Formula; Space group; Theory; Result
B2BiLuO6; R-3, #148; HSE; volume of the conventional unit cell (hexagonal axes, Z = 3) 364.8 Å³
Cu2SiTe3; Cc, #9; HSE; volume of the conventional unit cell (24 atoms) 631.2 Å³
La4N2S3; C2/c; PET-MAD-S 1.6 (machine-learned potential); volume of the conventional unit cell (36 atoms) 851.4 Å³
LaPtAl4Ge2; R-3m; GGA-PBEsol; "volume of the conventional unit cell (hexagonal axes) 483.0 Å³; number of atoms in the cell 24"
BiTaO4 (bismuth tantalate); C2/c, #15; r²SCAN; "volume of the conventional unit cell (24 atoms) 333.8 Å³; volume per atom 13.91 Å³"
Br2I2In2Pb; C2/m, #12; SevenNet-l3i5 (machine-learned potential); "volume of the conventional unit cell 581.2 Å³; number of formula units Z 2"
Pr-Ga-Al compound PrGa2Al2; I4/mmm, #139; r²SCAN; "volume of the conventional unit cell (Z = 2) 198.3 Å³; volume per atom 19.83 Å³"
KLaCu2As2 (potassium lanthanum copper arsenide); C2/m, #12; r²SCAN; volume of the conventional unit cell (Z = 6) 809.6 Å³
Zr-In-Al compound ZrInAl; I41/amd, #141; r²SCAN; volume of the conventional unit cell (24 atoms) 478.1 Å³
NiAs-type CuSn; P63/mmc, #194; r²SCAN; "volume of the conventional unit cell 74.40 Å³; number of formula units Z 2; volume per atom 18.60 Å³"
CoGe2Mg2O7; P-421m, #113; PBE+U; volume of the conventional unit cell (24 atoms) 312.0 Å³
BaCdOS; P63mc, #186; SevenNet-0+D3(BJ) (machine-learned potential); "volume of the conventional unit cell 193.2 Å³; number of formula units Z 2; volume per atom 24.15 Å³"